DFT results

formula & symmetry & system & method & remark & result \\
\hline
indium niobium oxide InNbO4 & C2/m, #12 & Nb on the In site & HSE06 & further charges may be stable & double donor level (2+/+) above E_v 3.68 eV; double donor level (2+/+) below E_c 1.38 eV; donor level (+/0) above E_v 4.07 eV; donor ionization energy (+/0) 0.98 eV; acceptor ionization energy (0/-) 4.52 eV; acceptor level (0/-) below E_c 0.53 eV \\
low quartz (SiO2) & - & interstitial Cu atom next to C incorporated on the Si sublattice & PBE0 & C_Si–Cu_i(-2) can rearrange into a lower defect; the host may rearrange around C_Si–Cu_i(-2); some electrons of C_Si–Cu_i(-2) may be the host's own; C_Si–Cu_i(-3) can rearrange into a lower defect; the host may rearrange around C_Si–Cu_i(-3); some electrons of C_Si–Cu_i(-3) may be the host's own; C_Si–Cu_i(-3) may not be converged; C_Si–Cu_i can rearrange into a lower defect & triple acceptor level (2-/3-) above E_v 8.10 eV \\